Calculated properties

With HSE, we obtain for Cd on Ga's site next to a vacancy of Ga in wurtzite GaN (P63mc) (remark: Cd_Ga–v_Ga(-4) may not be converged; Cd_Ga–v_Ga can rearrange into a lower defect) a complex binding energy (isolated defects minus complex) for EF at the CBM of -1.37 eV.
Calculations on F on O's site next to a vacancy of Zn in wurtzite ZnO (P63mc) with PBE0 yield a complex binding energy (isolated defects minus complex) for F_{O}• + V_{Zn}× → (F_{O}–V_{Zn})• of 0.95 eV, a complex binding energy (isolated defects minus complex) for F_{O}• + V_{Zn}′ → (F_{O}–V_{Zn})× of 1.33 eV and a complex binding energy (isolated defects minus complex) for F_{O}• + V_{Zn}′′ → (F_{O}–V_{Zn})′ of 1.66 eV.
With HSE, we obtain for the In-vacancy pair (InGa–VO) in β-gallium(III) oxide a complex binding energy (isolated defects minus complex) for Fermi level at the host's own trapped hole's level of -0.04 eV, a complex binding energy (isolated defects minus complex) for EF at midgap of -0.04 eV, a complex binding energy (isolated defects minus complex) for EF at the CBM of 0.28 eV and a complex binding energy (isolated defects minus complex) for neutral pair from neutral constituents of 0.28 eV.
Calculations on the Ca-Mg pair (CaAl–MgAl) in wurtzite aluminum nitride with r²SCAN yield a complex binding energy (isolated defects minus complex) for Ca_{Al}• + Mg_{Al}× → (Ca_{Al}–Mg_{Al})• of 0.32 eV, a complex binding energy (isolated defects minus complex) for Ca_{Al}× + Mg_{Al}× → (Ca_{Al}–Mg_{Al})× of 0.45 eV, a complex binding energy (isolated defects minus complex) for Ca_{Al}× + Mg_{Al}′ → (Ca_{Al}–Mg_{Al})′ of 0.26 eV and a complex binding energy (isolated defects minus complex) for Ca_{Al}′ + Mg_{Al}′ → (Ca_{Al}–Mg_{Al})′′ of -0.60 eV.
With r²SCAN, we obtain for the O-Si pair (OAs–SiAs) in ZB gallium arsenide (remark: the host may rearrange around O_As–Si_As(-2); the host may rearrange around O_As(-1)) a complex binding energy (isolated defects minus complex) for O_{As}′ + Si_{As}′ → (O_{As}–Si_{As})′′ of -0.10 eV.
Calculations on C on Si's site next to interstitial O in beta-Si3N4 (P63/m) with PBE0 (remark: C_Si–O_i(+2) can rearrange into a lower defect; C_Si–O_i can rearrange into a lower defect; the host may rearrange around C_Si–O_i(+2)) yield a complex binding energy (isolated defects minus complex) for C_{Si}• + O_{i}• → (C_{Si}–O_{i})•• of 1.18 eV.
Calculations on the Hf-Zr pair (HfY–ZrY) in cubic yttria with r²SCAN yield a complex binding energy (isolated defects minus complex) for Hf_{Y}• + Zr_{Y}• → (Hf_{Y}–Zr_{Y})•• of -0.30 eV, a complex binding energy (isolated defects minus complex) for Hf_{Y}• + Zr_{Y}× → (Hf_{Y}–Zr_{Y})• of 0.01 eV and a complex binding energy (isolated defects minus complex) for Hf_{Y}× + Zr_{Y}× → (Hf_{Y}–Zr_{Y})× of 0.16 eV.
With HSE, we obtain for the Mg-Li pair (Mg_{Si}–Li_{i}) in alpha-quartz silica (P3_221, #154) (remark: the host may rearrange around Mg_Si(0)) a complex binding energy (isolated defects minus complex) for Mg_{Si}× + Li_{i}• → (Mg_{Si}–Li_{i})• of 0.72 eV.
With HSE, we obtain for the Al-N pair (AlTi–NO) in anatase (titanium dioxide) (remark: the host may rearrange around Al_Ti–N_O(0)) a complex binding energy (isolated defects minus complex) for neutral pair from neutral constituents of 1.25 eV.
Calculations on the As-N pair (AsSi–NSi) in diamond cubic silicon (Fd-3m, #227) with HSE yield a complex binding energy (isolated defects minus complex) for EF at the VBM of 0.17 eV, a complex binding energy (isolated defects minus complex) for EF at midgap of 1.21 eV, a complex binding energy (isolated defects minus complex) for EF at the CBM of 1.56 eV and a complex binding energy (isolated defects minus complex) for neutral pair from neutral constituents of 1.78 eV.
With HSE, we obtain for the Ga-La pair (GaHf–LaHf) in ordered Hf0.5Zr0.5O2 (Pc, #7) (ordered alloy structure) (remark: some electrons of Ga_Hf(-3) may be the host's own; the host may rearrange around Ga_Hf(-3)) a complex binding energy (isolated defects minus complex) for EF at the CBM of -0.45 eV.
Calculations on the Sn-F pair (Sn_{Ga}–F_{i}) in IGZO (InGaZnO4) (P2/m, #10) (ordered alloy structure) with HSE (remark: F_i can rearrange into a lower defect) yield a complex binding energy (isolated defects minus complex) for Sn_{Ga}• + F_{i}× → (Sn_{Ga}–F_{i})• of 0.58 eV and a complex binding energy (isolated defects minus complex) for Sn_{Ga}• + F_{i}′ → (Sn_{Ga}–F_{i})× of 0.88 eV.